First-principles data

## Ce2Zn2Al4SiGe (space group Amm2, orthorhombic)
DFT (PBEsol) results
unit cell volume: 366.8 Å³
number of formula units Z: 2
volume per atom: 18.34 Å³

## Zr2B (space group R-3m, rhombohedral)
hybrid DFT (HSE06) results
unit-cell volume (hexagonal axes): 304.9 Å³
number of formula units Z: 6
volume per atom: 16.94 Å³

## HfZrTiSiO8 (space group I-4, tetragonal)
AM05 results
unit cell volume (Z = 2): 243.9 Å³

## cubic pyrochlore calcium pyrotantalate
SevenNet-0 (machine-learned potential) results
unit-cell volume (Z = 8): 1169 Å³

## Au4InSn (space group C2, monoclinic)
PET-MAD-S 1.6 (machine-learned potential) results
remark: doubtful
cell volume (Z = 2): 251.9 Å³

## NaCa2BiO5 (space group Immm)
DFT (r2SCAN) results
volume of the unit cell: 272.3 Å³
number of formula units Z: 2
volume per atom: 15.13 Å³

## Si2GeO6 (space group C2, monoclinic)
rigid-ion Morse (force field) results
volume of the conventional unit cell: 247.3 Å³
number of atoms in the cell: 18
volume per atom: 13.74 Å³

## Ca2La4PdPt5 (space group I4/mmm, tetragonal)
DFT (r2SCAN) results
cell volume V (24 atoms): 562.4 Å³